{"compound": "Au3Ge4PdSr2", "space_group": "P-4m2, No. 115", "method": "r2SCAN meta-GGA", "volume [Å3/atom]": 21.1}
{"compound": "Mg2Pt5Cu", "space_group": "I4/mmm", "method": "r2SCAN meta-GGA", "volume [Å3/atom]": 14.8}
{"compound": "ZrTiCo2Cu2In2", "space_group": "P-4m2", "system": "+1.6% biaxial strain in the (110) plane", "method": "r2SCAN meta-GGA", "volume [Å3/atom]": 15.2}
{"compound": "Co3CuAl4", "space_group": "P3m1", "method": "r²SCAN+rVV10", "volume [Å3/atom]": 12.9}